Task: estimate the r2SCAN+rVV10 result for C10H11AuIN3 [P-1].
Answer: theoretical min. direct gap (incl. SOC) 2.45 eV

Task: estimate the r2SCAN+rVV10 result for BaHgSiS4 [Ama2].
Answer: theoretical min. direct gap (incl. SOC) 2.59 eV

Q: What does r2SCAN+rVV10 give for RbSnBrF2 [P21/m]?
A: The theoretical min. direct gap (incl. SOC) is 3.44 eV.

Task: estimate the DFT (r2SCAN) result for Ag5IF4 [C2/m].
Answer: theoretical min. direct gap (incl. SOC) 0.44 eV

Task: estimate the r2SCAN+rVV10 result for Sn2SF2 [C2/m].
Answer: theoretical min. direct gap (incl. SOC) 1.89 eV

Q: What does DFT (r2SCAN) give for CsSnSbF6 [P3]?
A: The theoretical min. direct gap (incl. SOC) is 5.12 eV.

Q: What does r2SCAN+rVV10 give for Cs2Hg3Br8 [Cm]?
A: The theoretical min. direct gap (incl. SOC) is 2.24 eV.